W₂MoMnB₄ (#25) by DFT-r2SCAN → net moment 2.66 μB per formula unit
Mo₄CrMn₃ (#123) by DFT-PBEsol → net moment per formula unit 0.00 μB
Mn₂Cu₃Ge (#194) by DFT-r2SCAN → magnetic moment 0.00 μB per formula unit
ZnCr2Mn2O8 (Cmce) by DFT-r2SCAN (remark: another spin order may be lower) → total spin moment per formula unit 12.00 μB
Nb2MoReS8 (P3m1) by DFT (LDA) → magnetic moment 0.00 μB per formula unit
CeAu₂Si₂ (#139) by PBEsol+SOC (remark: other calculations of this phase find no net moment) → total spin moment 0.55 μB per formula unit
Fe₈Co₂InSn (#139) by r²SCAN+rVV10 (remark: another spin order may be lower) → net moment 25.30 μB per formula unit
Mn3Ir4 (I4/mmm) by DFT-PBEsol (remark: doubtful; other calculations of this phase find no net moment) → net magnetic moment 0.67 μB per formula unit